| Crystal | Space group | Theory | Result |
|---|---|---|---|
| α-PbF₂ | - | DFT-PBE | volume of the unit cell 196.4 Å³; number of atoms in the cell 12; volume per atom 16.36 Å³ |
| Ta₄Pd₅Pt | Cmmm | MACE-MPA-0 (machine-learned potential) | volume of the unit cell 325.6 Å³; number of atoms in the cell 20 |